Formula & Symmetry & Theory & Mean radius of the first coordination shell around the copper site [Å] \\
\hline
Cu$_5$S & #12 & PBEsol & 2.638 \\